Simulation summary

Within r²SCAN+rVV10, monoclinic TbBiCl<sub>6</sub> in C2, No. 5 (remark: 4f levels left out) is found to have an energy above hull (E<sub>hull</sub>) of 37 meV/atom, a density ρ of 3.95 g/cm3 and a formation energy E<sub>f</sub> calculated with spin–orbit coupling (SOC) of -1.891 eV/atom.

Within r2SCAN, monoclinic Sr<sub>2</sub>Ta<sub>2</sub>O<sub>7</sub> (strontium pyrotantalate) in C2/m, No. 12 is found to have an energy above hull (E<sub>hull</sub>) of 109 meV/atom, a cohesion energy of 6.80 eV/atom, a density ρ of 5.50 g/cm3 and a formation energy E<sub>f</sub> calculated with spin–orbit coupling (SOC) of -3.219 eV/atom.

Within r²SCAN+rVV10, BiCl2F in Immm is found to have an energy above hull (E<sub>hull</sub>) of 67 meV/atom, a cohesion energy of 3.16 eV/atom, a density ρ of 4.91 g/cm3 and a formation energy E<sub>f</sub> calculated with spin–orbit coupling (SOC) of -1.519 eV/atom.

Within r2SCAN, Zn2Si2As3P in C2 is found to have an energy above hull (E<sub>hull</sub>) of 4 meV/atom, a cohesion energy of 3.34 eV/atom and a density ρ of 4.42 g/cm3.

Within r2SCAN, CuNbN2 in R-3m is found to have an energy above hull (E<sub>hull</sub>) of 137 meV/atom, a cohesion energy of 5.56 eV/atom and a density ρ of 6.18 g/cm3.

monoclinic Ag<sub>2</sub>Mo<sub>2</sub>O<sub>7</sub> (silver dimolybdate) in C2/m, No. 12 was studied in r2SCAN, where its energy above hull (E<sub>hull</sub>) equals 22 meV/atom, its cohesion energy equals 4.93 eV/atom and its density ρ equals 4.99 g/cm3.

K4AgCu3F12 in I4/mmm was studied in r²SCAN+U, where its energy above hull (E<sub>hull</sub>) equals 13 meV/atom and its density ρ equals 4.06 g/cm3.

monoclinic CrTa<sub>2</sub>O<sub>6</sub> in C2/m, No. 12 was studied in r²SCAN+U, where its energy above hull (E<sub>hull</sub>) equals 72 meV/atom, its density ρ equals 7.55 g/cm3 and its formation energy E<sub>f</sub> calculated with spin–orbit coupling (SOC) equals -2.859 eV/atom.

tetragonal (PCl<sub>4</sub>)(ICl<sub>2</sub>) in P-42<sub>1</sub>m, No. 113 was studied in r²SCAN+rVV10, where its energy above hull (E<sub>hull</sub>) equals 0.0 meV/atom, its cohesion energy equals 2.32 eV/atom, its density ρ equals 2.56 g/cm3 and its formation energy E<sub>f</sub> calculated with spin–orbit coupling (SOC) equals -0.711 eV/atom. As measured, it has a density of 2.53 g/cm³ (tetragonal, single crystal, X-ray density from lattice constants, X-ray diffraction).

Within r²SCAN+rVV10, triclinic C<sub>16</sub>H<sub>14</sub>N<sub>2</sub>O<sub>3</sub>S in P-1, No. 2 is found to have an energy above hull (E<sub>hull</sub>) of 215 meV/atom, a cohesion energy of 5.09 eV/atom and a density ρ of 1.53 g/cm3.

monoclinic C<sub>16</sub>H<sub>19</sub>NO<sub>3</sub>S in P2<sub>1</sub>, No. 4 was studied in r²SCAN+rVV10, where its energy above hull (E<sub>hull</sub>) equals 184 meV/atom, its cohesion energy equals 4.79 eV/atom and its density ρ equals 1.44 g/cm3.

orthorhombic Zr<sub>2</sub>AtBr<sub>5</sub> in Amm2, No. 38 was studied in r²SCAN+rVV10, where its energy above hull (E<sub>hull</sub>) equals 7 meV/atom, its density ρ equals 5.00 g/cm3 and its formation energy E<sub>f</sub> calculated with spin–orbit coupling (SOC) equals -1.429 eV/atom.

Within r2SCAN, Li<sub>4</sub>Be<sub>3</sub>(PO<sub>4</sub>)<sub>3</sub>Br sodalite is found to have an energy above hull (E<sub>hull</sub>) of 0.0 meV/atom, a cohesion energy of 5.40 eV/atom and a density ρ of 2.65 g/cm3.

orthorhombic CuPtSbS<sub>3</sub> in P2<sub>1</sub>2<sub>1</sub>2<sub>1</sub>, No. 19 was studied in r2SCAN, where its energy above hull (E<sub>hull</sub>) equals 0.0 meV/atom, its cohesion energy equals 3.93 eV/atom, its density ρ equals 6.68 g/cm3 and its formation energy E<sub>f</sub> calculated with spin–orbit coupling (SOC) equals -0.417 eV/atom.

tetragonal LiGdSe<sub>2</sub> in I4<sub>1</sub>/amd, No. 141 was studied in r2SCAN, where its energy above hull (E<sub>hull</sub>) equals 11 meV/atom, its cohesion energy equals 4.57 eV/atom and its density ρ equals 5.58 g/cm3.

triclinic C<sub>11</sub>H<sub>14</sub>Ag<sub>2</sub>I<sub>3</sub>NS<sub>2</sub> in P-1, No. 2 was studied in r²SCAN+rVV10, where its energy above hull (E<sub>hull</sub>) equals 116 meV/atom, its cohesion energy equals 4.32 eV/atom, its density ρ equals 3.06 g/cm3 and its formation energy E<sub>f</sub> calculated with spin–orbit coupling (SOC) equals -0.103 eV/atom.